According to r2SCAN meta-GGA, Y2ZnAs in Amm2 has an energy above the convex hull of 117 meV/atom, an E$_{coh}$ of 4.13 eV atom⁻¹, a total density of states (TDOS) at E$_{F}$ of 0.46 per eV per atom, a bare Sommerfeld coefficient of 4.32 mJ/(mol K²) and a crystallographic density D$_{x}$ of 5.80 g cm⁻³.

According to DFT (PBEsol), GaAl$_{2}$P$_{3}$ in Immm, #71 has a softest optical mode frequency at q = 0 (negative if unstable) of 103.7 cm-1, an orientation-averaged linear thermal expansion coefficient α$_{L}$(300 K) of 14.43 10⁻⁶/K, an overall Grueneisen parameter (T = 300 K) of 1.895, a C$_{P}$(T = 300 K) of 142.98 J/(mol K) and a third-law entropy at 298.15 K of 182.22 J/(mol K).

At the r²SCAN+rVV10 level, TaMo$_{2}$Te$_{2}$Se$_{4}$ in P3m1, #156 shows an energy above the convex hull of 106 meV/atom, an E$_{coh}$ of 4.58 eV atom⁻¹, a total density of states (TDOS) at E$_{F}$ of 0.15 per eV per atom, a bare Sommerfeld coefficient of 3.24 mJ/(mol K²), a crystallographic density D$_{x}$ of 7.50 g cm⁻³ and a formation energy with SOC of -0.562 eV atom⁻¹.

According to a learned potential, harmonic, at constant volume, without any electrons' part, on a structure that the potential relaxed and DFT didn't, LuBiO3 in R3c has a constant-volume heat capacity C$_{V}$ at 298 K (MLIP, harmonic approximation) of 103.5 J/(mol K).

At the a learned potential, harmonic, on a structure that the potential relaxed and DFT didn't level, Mg$_{2}$Be$_{8}$Se$_{7}$S$_{3}$ in P-4m2, #115 (element: Mg) shows an upper-to-lower edge frequency ratio of the lowest phonon band gap (machine-learning potential, 1 if no gap) of 1.09, a zero-point energy from a machine-learned potential of 60.6 meV/atom, a S$_{vib}$ (298 K, MLIP) of 422 J/(mol K), a centroid of the Mg partial VDOS from a machine-learned force field (MLFF) of 284 cm-1 and a single-axis rms vibrational amplitude of magnesium at 298 K with a machine learning interatomic potential of 0.103 Å.

At the r2SCAN meta-GGA level, Au$_{4}$Al:Co,Pb (5 Co_Au per 16 Au sites, 1 Pb_Al per 4 Al sites) (remark: it fails the test of stability) shows a relative formation volume of 0.272 %, a formation enthalpy of -0.0423 eV/atom and a reaction energy for formation from competing phases of 0.12 eV/atom.

At the PBEsol+DMFT level, MoAu$_{3}$ in Pmmn, #59 shows an electronic specific heat coefficient C$_{el}$/T of 25.732 mJ/(mol K²).

According to r2SCAN meta-GGA, Ta$_{2}$CuP in P2$_{1}$/m, #11 has an energy above the convex hull of 80 meV/atom, an E$_{coh}$ of 6.33 eV atom⁻¹, a total density of states (TDOS) at E$_{F}$ of 0.26 per eV per atom, a bare Sommerfeld coefficient of 2.48 mJ/(mol K²), a crystallographic density D$_{x}$ of 13.08 g cm⁻³ and a formation energy with SOC of -0.538 eV atom⁻¹.